First-principles data

r²SCAN+rVV10 gives the strontium lanthanum telluride SrLaTe2 (No. 166) an electrons per atom (filled shells, La 5d) of 2.2, an electrons per atom (filled shells, La 4f) of 0.2, a band centre from the Fermi level (filled shells, La 4f) of -2.44 eV, an electrons per atom (filled shells, Te 5s) of 1.7, a band centre from the Fermi level (filled shells, Te 5s) of -12.17 eV and an electrons per atom (filled shells, Te 5p) of 4.9.
r2SCAN gives Sr2CdZnO2Se2 (P3m1) an electrons per atom (filled shells, Cd 4d) of 10, a band centre from the valence band top (filled shells, Cd 4d) of -7.61 eV, an electrons per atom (filled shells, Zn 3d) of 10, a band centre from the valence band top (filled shells, Zn 3d) of -5.97 eV, an electrons per atom (filled shells, O 2p) of 5.4 and a band centre from the valence band top (filled shells, O 2p) of -1.67 eV.
r²SCAN+U predicts that LiFe2F6 (P42/mnm) has an electrons per atom (filled shells, Fe 3d) of 5.8, a band centre from the valence band top (filled shells, Fe 3d) of -5.87 eV, an electrons per atom (filled shells, F 2p) of 5.7 and a band centre from the valence band top (filled shells, F 2p) of -5.27 eV.
r²SCAN+rVV10 gives the thallium indium tin bromide Tl2InSnBr5 (No. 36) an electrons per atom (filled shells, Tl 6s) of 1.9, a band centre from the valence band top (filled shells, Tl 6s) of -4.31 eV, an electrons per atom (filled shells, Tl 6p) of 0.8, an electrons per atom (filled shells, In 5s) of 1.9, a band centre from the valence band top (filled shells, In 5s) of -2.58 eV and an electrons per atom (filled shells, In 5p) of 0.9.
r²SCAN+rVV10 predicts that BaAg2BiP (P4/nmm) has an electrons per atom (filled shells, Ba 5p) of 6.0, a band centre from the Fermi level (filled shells, Ba 5p) of -13.71 eV, an electrons per atom (filled shells, Ag 4d) of 9.8, a band centre from the Fermi level (filled shells, Ag 4d) of -4.88 eV, an electrons per atom (filled shells, Bi 6s) of 1.9 and a band centre from the Fermi level (filled shells, Bi 6s) of -11.02 eV.
r²SCAN+rVV10 predicts that C11H11ClN2O4 (P21) has an electrons per atom (filled shells, N 2p) of 4.1, a band centre from the valence band top (filled shells, N 2p) of -5.47 eV, an electrons per atom (filled shells, Cl 3p) of 5.1 and a band centre from the valence band top (filled shells, Cl 3p) of -3.07 eV.
r2SCAN predicts that La2RhIrIn4 (Amm2) has an electrons per atom (filled shells, La 5d) of 2.1, a band centre from the Fermi level (filled shells, La 5d) of -2.81 eV, an electrons per atom (filled shells, La 4f) of 0.2, a band centre from the Fermi level (filled shells, La 4f) of -1.84 eV, an electrons per atom (filled shells, Rh 4d) of 8.4 and a band centre from the Fermi level (filled shells, Rh 4d) of -2.48 eV.
r2SCAN gives the scandium titanium phosphide Sc2TiP3 (No. 12) an electrons per atom (filled shells, Sc 3d) of 1.9, an electrons per atom (filled shells, Ti 3d) of 2.8, a band centre from the Fermi level (filled shells, Ti 3d) of -2.94 eV, an electrons per atom (filled shells, P 3p) of 4.0 and a band centre from the Fermi level (filled shells, P 3p) of -3.40 eV.
r2SCAN gives Fe2Pd3Cu3 (Immm) an electrons per atom (filled shells, Fe 3d) of 6.6, a band centre from the Fermi level (filled shells, Fe 3d) of -3.18 eV, an electrons per atom (filled shells, Pd 4d) of 9.4, a band centre from the Fermi level (filled shells, Pd 4d) of -3.19 eV, an electrons per atom (filled shells, Cu 3d) of 9.8 and a band centre from the Fermi level (filled shells, Cu 3d) of -2.67 eV.
r2SCAN gives intermetallic Ni3Pt2Ga2 (No. 12) an electrons per atom (filled shells, Ni 3d) of 8.8, a band centre from the Fermi level (filled shells, Ni 3d) of -1.71 eV, an electrons per atom (filled shells, Pt 5d) of 9.0, a band centre from the Fermi level (filled shells, Pt 5d) of -3.85 eV, an electrons per atom (filled shells, Ga 4s) of 1.1 and a band centre from the Fermi level (filled shells, Ga 4s) of -7.57 eV.
r2SCAN predicts that RbOCN (No. 46) has an electrons per atom (filled shells, Rb 4p) of 6.0, a band centre from the valence band top (filled shells, Rb 4p) of -8.74 eV, an electrons per atom (filled shells, C 2p) of 1.9, a band centre from the valence band top (filled shells, C 2p) of -4.11 eV, an electrons per atom (filled shells, O 2p) of 4.7 and a band centre from the valence band top (filled shells, O 2p) of -3.68 eV.
r2SCAN gives intermetallic Pd5Pt2Zn4 (No. 12) an electrons per atom (filled shells, Pd 4d) of 9.5, a band centre from the Fermi level (filled shells, Pd 4d) of -2.77 eV, an electrons per atom (filled shells, Pt 5d) of 9.2, a band centre from the Fermi level (filled shells, Pt 5d) of -3.01 eV, an electrons per atom (filled shells, Zn 3d) of 10 and a band centre from the Fermi level (filled shells, Zn 3d) of -7.27 eV.
r2SCAN predicts that intermetallic SrAuGa2Al (No. 44) has an electrons per atom (filled shells, Au 5d) of 9.6, a band centre from the Fermi level (filled shells, Au 5d) of -5.37 eV, an electrons per atom (filled shells, Ga 4s) of 1.2, a band centre from the Fermi level (filled shells, Ga 4s) of -6.45 eV, an electrons per atom (filled shells, Ga 4p) of 2.5 and a band centre from the Fermi level (filled shells, Ga 4p) of -3.06 eV.
r2SCAN gives intermetallic CuInSn (No. 216) an electrons per atom (filled shells, Cu 3d) of 9.7, a band centre from the Fermi level (filled shells, Cu 3d) of -3.67 eV, an electrons per atom (filled shells, In 5s) of 1.3, a band centre from the Fermi level (filled shells, In 5s) of -5.60 eV, an electrons per atom (filled shells, In 5p) of 2.0 and a band centre from the Fermi level (filled shells, In 5p) of -3.97 eV.
r2SCAN predicts that intermetallic Ta4Nb4Rh (No. 139) has an electrons per atom (filled shells, Ta 5d) of 3.9, a band centre from the Fermi level (filled shells, Ta 5d) of -2.06 eV, an electrons per atom (filled shells, Nb 4d) of 4.3, a band centre from the Fermi level (filled shells, Nb 4d) of -1.72 eV, an electrons per atom (filled shells, Rh 4d) of 8.2 and a band centre from the Fermi level (filled shells, Rh 4d) of -3.35 eV.
r²SCAN+U gives RaCoTeO6 (No. 5) an electrons per atom (filled shells, Co 3d) of 6.9, a band centre from the valence band top (filled shells, Co 3d) of -3.15 eV, an electrons per atom (filled shells, Te 5s) of 0.7, a band centre from the valence band top (filled shells, Te 5s) of -9.06 eV, an electrons per atom (filled shells, Te 5p) of 1.2 and a band centre from the valence band top (filled shells, Te 5p) of -5.01 eV.
r²SCAN+U predicts that the zirconium vanadium oxide ZrVO4 (No. 12) has an electrons per atom (filled shells, Zr 4d) of 1.7, a band centre from the valence band top (filled shells, Zr 4d) of -4.71 eV, an electrons per atom (filled shells, V 3d) of 2.9, a band centre from the valence band top (filled shells, V 3d) of -3.58 eV, an electrons per atom (filled shells, O 2p) of 4.9 and a band centre from the valence band top (filled shells, O 2p) of -3.79 eV.
r²SCAN+rVV10 predicts that LaSn2S4 (Cmcm) has an electrons per atom (filled shells, La 5d) of 1.7, an electrons per atom (filled shells, La 4f) of 0.2, a band centre from the Fermi level (filled shells, La 4f) of -2.35 eV, an electrons per atom (filled shells, Sn 5s) of 1.7, a band centre from the Fermi level (filled shells, Sn 5s) of -5.94 eV and an electrons per atom (filled shells, Sn 5p) of 1.7.
r2SCAN gives SrYPd4In2 (P-6m2) an electrons per atom (filled shells, In 5p) of 2.2 and a band centre from the Fermi level (filled shells, In 5p) of -2.70 eV.
r²SCAN+rVV10 predicts that intermetallic Fr5AgBi2 (No. 166) has an electrons per atom (filled shells, Ag 4d) of 9.9, a band centre from the valence band top (filled shells, Ag 4d) of -4.11 eV, an electrons per atom (filled shells, Bi 6s) of 1.8, a band centre from the valence band top (filled shells, Bi 6s) of -9.64 eV, an electrons per atom (filled shells, Bi 6p) of 4.6 and a band centre from the valence band top (filled shells, Bi 6p) of -0.75 eV.
r²SCAN+rVV10 gives the francium lead bismuth chloride FrPbBiCl6 (No. 149) an electrons per atom (filled shells, Pb 6s) of 2.0, a band centre from the valence band top (filled shells, Pb 6s) of -5.56 eV, an electrons per atom (filled shells, Pb 6p) of 1.2, an electrons per atom (filled shells, Bi 6s) of 2.0, a band centre from the valence band top (filled shells, Bi 6s) of -8.72 eV and an electrons per atom (filled shells, Bi 6p) of 1.8.
r²SCAN+rVV10 gives the potassium scandium bismuth selenide K2Sc2Bi2Se (No. 139) an electrons per atom (filled shells, Bi 6p) of 4.2, a band centre from the Fermi level (filled shells, Bi 6p) of -1.68 eV, an electrons per atom (filled shells, Se 4p) of 4.7 and a band centre from the Fermi level (filled shells, Se 4p) of -4.66 eV.
r2SCAN gives intermetallic MgPt2Zn3 (No. 191) an electrons per atom (filled shells, Pt 5d) of 9.4, a band centre from the Fermi level (filled shells, Pt 5d) of -3.60 eV, an electrons per atom (filled shells, Zn 3d) of 10 and a band centre from the Fermi level (filled shells, Zn 3d) of -7.61 eV.
r2SCAN predicts that intermetallic La2Y6Mg (No. 58) has an electrons per atom (filled shells, La 5d) of 2.7, a band centre from the Fermi level (filled shells, La 5d) of -1.04 eV, an electrons per atom (filled shells, La 4f) of 0.1, a band centre from the Fermi level (filled shells, La 4f) of -0.53 eV, an electrons per atom (filled shells, Y 4d) of 2.0 and a band centre from the Fermi level (filled shells, Y 4d) of -0.92 eV.
r2SCAN predicts that the copper vanadium telluride Cu2VTe3 (No. 12) has an electrons per atom (filled shells, Cu 3d) of 9.8, a band centre from the Fermi level (filled shells, Cu 3d) of -2.86 eV, an electrons per atom (filled shells, V 3d) of 3.9, a band centre from the Fermi level (filled shells, V 3d) of -1.50 eV, an electrons per atom (filled shells, Te 5s) of 1.8 and a band centre from the Fermi level (filled shells, Te 5s) of -11.46 eV.
r²SCAN+rVV10 gives NaLiGe2Br6 (No. 15) an electrons per atom (filled shells, Ge 4s) of 1.9, a band centre from the valence band top (filled shells, Ge 4s) of -5.80 eV, an electrons per atom (filled shells, Ge 4p) of 1.7, an electrons per atom (filled shells, Br 4p) of 5.4 and a band centre from the valence band top (filled shells, Br 4p) of -2.03 eV.
r²SCAN+rVV10 predicts that Nb2Se (P4/nmm) has an electrons per atom (filled shells, Nb 4d) of 4.2, a band centre from the Fermi level (filled shells, Nb 4d) of -2.38 eV, an electrons per atom (filled shells, Se 4p) of 4.3 and a band centre from the Fermi level (filled shells, Se 4p) of -4.76 eV.
r2SCAN predicts that BaAlSi5O2N7 (P1) has an electrons per atom (filled shells, O 2p) of 5.2, a band centre from the valence band top (filled shells, O 2p) of -4.32 eV, an electrons per atom (filled shells, N 2p) of 4.6 and a band centre from the valence band top (filled shells, N 2p) of -3.38 eV.
r²SCAN+rVV10 gives C4H12O3P2 (C2/c) an electrons per atom (filled shells, C 2p) of 3.6, a band centre from the valence band top (filled shells, C 2p) of -3.70 eV, an electrons per atom (filled shells, H 1s) of 0.7, a band centre from the valence band top (filled shells, H 1s) of -4.83 eV, an electrons per atom (filled shells, P 3p) of 1.6 and a band centre from the valence band top (filled shells, P 3p) of -5.07 eV.
r2SCAN gives cubic Na3PSe4 (I-43m) an electrons per atom (filled shells, P 3p) of 3.0, an electrons per atom (filled shells, Se 4p) of 4.7 and a band centre from the valence band top (filled shells, Se 4p) of -2.03 eV.
r²SCAN+rVV10 predicts that C8H4O4Sn (C2) has an electrons per atom (filled shells, C 2p) of 2.6, a band centre from the valence band top (filled shells, C 2p) of -5.39 eV, an electrons per atom (filled shells, O 2p) of 4.7 and a band centre from the valence band top (filled shells, O 2p) of -4.20 eV.
r2SCAN predicts that intermetallic FePdPt (No. 15) has an electrons per atom (filled shells, Fe 3d) of 6.4, a band centre from the Fermi level (filled shells, Fe 3d) of -3.64 eV, an electrons per atom (filled shells, Pd 4d) of 9.3, a band centre from the Fermi level (filled shells, Pd 4d) of -3.17 eV, an electrons per atom (filled shells, Pt 5d) of 9.1 and a band centre from the Fermi level (filled shells, Pt 5d) of -3.45 eV.